Simulation summary

Within HSE06, Cu2YMg (P63/mmc) (at 5 GPa) is found to have a computed E_gap of 0.00 eV.
AuCuF5 (C2/c) was studied in r²SCAN+rVV10, where its mean on-site interatomic force constant (IFC) for Cu equals 229 N/m, its mean on-site interatomic force constant (IFC) for Au equals 535 N/m and its mean on-site interatomic force constant (IFC) for F equals 150 N/m.
Within HSE06, a nitrogen self-interstitial in non-crystalline Al0.4286O0.4286N0.1429 (mean over sites) (remark: this method missed its lab check in oxides; a learned potential made the glass) is found to have a -1 → 0 charge transition level above the valence band top, atoms fixed in the relaxed structure of charge state -1 of 0.72 eV, an energy separation from the vertical -1 → 0 level up to the conduction band edge of 3.78 eV, a -2 → -1 charge transition level above the valence band top, atoms fixed in the relaxed structure of charge state -2 of 0.65 eV, an energy separation from the vertical -2 → -1 level up to the conduction band edge of 4.04 eV, a -3 → -2 charge transition level above the valence band top, atoms fixed in the relaxed structure of charge state -3 of 1.31 eV and an energy separation from the vertical -3 → -2 level up to the conduction band edge of 3.26 eV.
Within optPBE-vdW, PbMg2Zn2SeTe4 (Cm) (on the lattice of HgMg2Zn2SeTe4) is found to have a computed smallest valence-to-conduction band gap at the same k-point of 0.905 eV.
Zn2VO9P2 (I4cm) was studied in r²SCAN+U and HSE06, where its wavenumber of the most intense infrared band equals 935 cm^-1, its IR intensity of the most intense mode equals 3220 km/mol, its combined IR intensity of all vibrational modes equals 9518 km/mol and its maximum polar LO phonon wavenumber equals 1292 cm^-1.
BaAlTaO5 (C2/c) was studied in r2SCAN, where its energy spacing of the two uppermost valence bands equals 0.07 eV.
Within BEEF-vdW, Ru3Ba4O10 (Cmce) (remark: in its own antiferromagnetic order) is found to have a net magnetic moment μ of 0.00 μ_B/atom.
Interstitial H in BaSi2P2 (P42mc) (in the growth that favours it most) was studied in r²SCAN with HSE06 band edges, where its defect formation energy at the valence band maximum (q = +1) equals 0.74 eV and its defect formation energy at the valence band maximum (q = -1) equals 2.46 eV.
Within LDA, Au3CoKC6N6 (P312) (remark: doubtful: it includes the strain energy of another functional's geometry) is found to have a formation energy from the elements of 0.25 eV per atom.
CsSi (P-43n) was studied in r²SCAN with spin–orbit coupling, where its spin splitting ΔEVB equals 0.00 meV and its magnitude of the conduction-band spin splitting equals 0.00 meV.
TiCrYO6 (Cc) was studied in r²SCAN+U, where its electric field gradient Vzz at Y equals 3.88 ×10²¹ V/m², its asymmetry parameter η of the Y EFG tensor equals 0.95, its electric field gradient Vzz at Cr equals 9.23 ×10²¹ V/m², its asymmetry parameter η of the Cr EFG tensor equals 0.12, its magnitude of e²qQ/h at the Cr site equals 33.5 MHz and its position of the highest-frequency peak in the chromium NQR spectrum equals 16.8 MHz.
Within HSE12, Sr2Cu4AlGe3 (C222) is found to have a mean density of states in a window of roughly ±0.4 eV centred on EF of 0.334 states/eV per atom.